xenotime YPO4, F dopant on an O site (FO), at the defect's most favorable μ limit
functional: r²SCAN with HSE06 band edges
formation energy with the Fermi level at midgap: 1.44 eV